{"formula": "W2ZnLa2Ba2O12", "sg": "R-3, rhombohedral", "xc": "DFT-r2SCAN", "specific heat capacity at constant volume cV (T = 298 K) [J/(g K)]": 0.323}